Simulation summary

cubic perovskite CsPbBr3; MACE-MPA-0 (machine-learned potential); unit cell volume (5 atoms): 217.4 Å³
CdSe (Pm-3n, #223); r2SCAN+rVV10; unit cell volume: 424.2 Å³; number of atoms in the cell: 12; volume per atom: 35.35 Å³
Cd3Sn2Se3TeS (Cm, #8); PET-OMat-S (machine-learned potential); unit cell volume: 645.4 Å³; number of atoms in the cell: 20
BaCuO2(O2) (P-1, #2); r2SCAN+U; unit cell volume (12 atoms): 179.8 Å³
ScNiSi (P6_3mc, #186); r2SCAN meta-GGA; unit cell volume (6 atoms): 89.40 Å³
HfPt3B (Pm-3m, #221); mBEEF; unit cell volume: 73.76 Å³; number of formula units Z: 1
WMn2 (Fd-3m, #227); r2SCAN meta-GGA; unit cell volume (Z = 8): 291.9 Å³; volume per atom: 12.16 Å³
CuInAlTe4 (I-4, #82); r2SCAN+rVV10; unit cell volume (14 atoms): 428.3 Å³
Mo3CrC4 (P-6m2, #187); r2SCAN meta-GGA; unit cell volume: 78.72 Å³; number of atoms in the cell: 8; volume per atom: 9.840 Å³
BaCO3 (Pnma); DFT-LDA; unit cell volume: 289.2 Å³; number of atoms in the cell: 20
Sc3Mg2Tc (P-3m1, #164); revTPSS; unit cell volume (Z = 1): 119.7 Å³
Na3LuCl6 (R-3, #148); DFT (PBEsol); unit cell volume (hexagonal axes): 769.0 Å³; number of formula units Z: 3
antifluorite Cu2Te; DFT (PBE); unit cell volume (12 atoms): 235.5 Å³
AuInAt4 (I-4, #82); r2SCAN meta-GGA; unit cell volume: 538.8 Å³; number of atoms in the cell: 12
Ba2Y2LiAg3 (I4mm, #107); SOGGA11; unit cell volume: 498.3 Å³; number of formula units Z: 2
Ti3Mo3IrAl (R3, #146); r2SCAN meta-GGA; unit cell volume (hexagonal axes): 370.1 Å³; number of formula units Z: 3; volume per atom: 15.42 Å³
Ge2P2Se6 (Pc, #7); r2SCAN+rVV10; unit cell volume: 509.4 Å³; number of atoms in the cell: 20; volume per atom: 25.47 Å³
Nb6AuTe (Cmcm, #63); r2SCAN meta-GGA; unit cell volume (Z = 4): 633.3 Å³
GeO2 (C2/m); r2SCAN meta-GGA; unit cell volume: 467.6 Å³; number of formula units Z: 12
CaAg2O4 (I41/a); BEEF-vdW; unit cell volume (Z = 4): 376.8 Å³
SnN2 (Pa-3); r2SCAN meta-GGA; unit cell volume: 131.6 Å³; number of atoms in the cell: 12
Ti5Mo (Cmmm, #65); PET-OMat-S (machine-learned potential); unit cell volume (Z = 2): 203.4 Å³
Sn6Se11S (Cm, #8); MACE-MPA-0+D3(BJ) (machine-learned potential); unit cell volume (36 atoms): 919.6 Å³; volume per atom: 25.54 Å³
Ba2CuO4 (I4/mmm); r2SCAN+D3(BJ)-ATM; unit cell volume: 205.7 Å³; number of formula units Z: 2